First-principles data

| compound | space group | system | functional | remark | result |
|---|---|---|---|---|---|
| tetragonal Ba$_4$As$_2$O(110) on monoclinic CaTiSiO$_5$(100) | - | - | r2SCAN+rVV10 | - | ideal work of separation (W$_{sep}$) 0.448 J/m²; shortest film–substrate distance 2.72 Å |
| CrNbN | P4/nmm | - | r2SCAN meta-GGA | - | root-mean-square displacement of Cr along one axis at 0 K 0.037 Å; root-mean-square displacement of Nb along one axis at 0 K 0.031 Å; root-mean-square displacement of N along one axis at 0 K 0.049 Å |
| SrHg | No. 221 | - | r2SCAN meta-GGA | - | Sr 4d projected DOS at the Fermi level (states/eV per Sr atom) 0.69; Hg 5d projected DOS at the Fermi level (states/eV per Hg atom) 0.012 |
| a-Ta$_{28.57}$O$_{71.43}$ | - | Eu substitutional on Ta, average over sites | HSE06 hybrid DFT | this method missed its lab check; a learned potential made the glass; only 1 of 6 sites gave a value | vertical level position in the gap measured from E$_V$, charge change -1 to 0 0.02 eV; vertical transition level (-1 → 0), depth below the conduction band minimum 4.87 eV |
| Pm-3m SrTl(110) on Cmcm YSi(010) | - | - | r2SCAN+rVV10 | - | ideal work of separation (W$_{sep}$) 1.19 J/m²; shortest film–substrate distance 2.95 Å; contact potential difference 0.70 eV |
| Sc3IrGaAl2Ge2 | Amm2 | - | r2SCAN meta-GGA | - | nearest-neighbour Ir–Al distance 2.55 Å; nearest-neighbour Al–Ge distance 2.60 Å; nearest-neighbour Ga–Ge distance 2.60 Å; nearest-neighbour Sc–Ir distance 2.73 Å |
| amorphous 25.2Al$_2$O$_3$–21.1Ta$_2$O$_5$–37.4HfO$_2$–16.3La$_2$O$_3$ (mol%) | - | - | r2SCAN+rVV10 | a learned potential made the glass; this method failed its lab check; its conductivities tend to be low | Allen-Feldman thermal conductivity at 100 K 0.365 W m-1 K-1; Allen-Feldman thermal conductivity at 150 K 0.504 W m-1 K-1; Allen-Feldman thermal conductivity at 200 K 0.609 W m-1 K-1; Allen-Feldman thermal conductivity at 250 K 0.687 W m-1 K-1; Allen-Feldman thermal conductivity at 400 K 0.818 W m-1 K-1; Allen-Feldman thermal conductivity at 500 K 0.860 W m-1 K-1 |
| Fr$_2$NiBr$_5$ | No. 107 | - | HSE06 hybrid DFT | - | size of the largest magnetic moment inside any nickel atomic sphere 1.21 Bohr magnetons |
| TaZnAl | No. 38 | - | r2SCAN meta-GGA | - | bulk modulus B$_0$ 168 GPa |
| KCa$_2$PuO$_6$ | No. 146 | - | r2SCAN+U | - | calculated direct gap E$_g$^dir 2.42 eV; calculated band-gap energy (incl. SOC) 1.92 eV |
| Pt$_3$TlAs | No. 99 | - | r2SCAN meta-GGA | - | total magnetic moment per atom 0.00 μB/atom |
| Be$_3$ZnSe$_4$ | No. 215 | at 12 GPa | DFT (PBEsol) | - | mean atomic volume 16.1 Å³ per atom |
| NiV$_2$(PO$_4$)$_3$ | No. 2 | - | r2SCAN+U | - | elastic tensor component C$_{11}$ 211 GPa; elastic tensor component C$_{12}$ 114 GPa; elastic tensor component C$_{13}$ 113 GPa; elastic tensor component C$_{22}$ 232 GPa; elastic tensor component C$_{23}$ 114 GPa; elastic tensor component C$_{33}$ 242 GPa |
| NdTe$_2$ | No. 129 | - | HSE06 hybrid DFT | - | enthalpy of formation -1.47 eV/atom |
| Ca$_4$CeN$_4$ | No. 12 | for T = 300 K | r2SCAN meta-GGA | - | third-order force as a percentage of the second-order force for classical thermal displacements 15; percent 4-phonon contribution to τ⁻¹ of heat-carrying phonons 6; tunnelling contribution as a percentage of thermal conductivity 8 |
| Li$_3$La$_2$NpS$_6$ | No. 12 | - | r2SCAN meta-GGA | - | energy above the ground-state hull 52 meV atom⁻¹; cohesive energy per atom 4.91 eV/atom; mass per unit volume 4.42 g/cm3; formation energy with SOC -2.008 eV/atom |
| Ta$_4$Nb$_4$Mo(100) | No. 139 | 9.8 Å thick film | HSE12 | doubtful: it includes the strain energy of another functional's geometry | specific surface energy 2.57 J/m² |
| Ti$_4$GeN$_3$(10-10) | No. 194 | - | r2SCAN meta-GGA | - | vacuum work function 3.12 eV |
| a-Si$_{42.86}$N$_{57.14}$ | - | interstitial N, average over sites | r2SCAN meta-GGA | the same calculation in HSE06 failed its lab check in oxides; a learned potential made the glass | (+/0) charge transition level above the VBM 0.12 eV; (0/-) charge transition level above the VBM 0.78 eV; (-/2-) charge transition level above the VBM 1.95 eV; (2-/3-) charge transition level above the VBM 1.77 eV; (+/-) charge transition level above the VBM 0.45 eV; (-/3-) charge transition level above the VBM 1.86 eV |
| enstatite (MgSiO$_3$) | - | - | r2SCAN meta-GGA | - | average phonon frequency of the Mg atoms 326 cm-1; average phonon frequency of the Si atoms 592 cm-1; average phonon frequency of the O atoms 526 cm-1 |
| NdPdZn | P-62m | - | r2SCAN meta-GGA | - | bulk modulus B$_0$ 87 GPa |
| Y$_3$SbAs$_2$ | No. 164 | - | r2SCAN+rVV10 | - | elastic tensor component C$_{11}$ 138 GPa; elastic tensor component C$_{12}$ 37.8 GPa; elastic tensor component C$_{13}$ 53.1 GPa; elastic tensor component C$_{33}$ 129 GPa; elastic tensor component C$_{44}$ 66.7 GPa; elastic tensor component C$_{14}$ 19.4 GPa |
| La$_2$Ni$_2$Ga | No. 15 | - | r2SCAN meta-GGA | - | bare intraband plasma frequency ħω_p 2.63 eV; minimum unscreened plasma energy over polarizations 2.53 eV; energy of the lowest plasmon mode 12.42 eV; plasmonic quality factor −ε$_1$/ε$_2$ at 633 nm 0.03; α$_s$ (opaque sample) 40 %; light transmittance τ$_v$ of a 10 nm layer 20 % |
| NbS$_2$BrCl | No. 2 | - | r2SCAN+rVV10 | - | bulk modulus B$_0$ 29 GPa |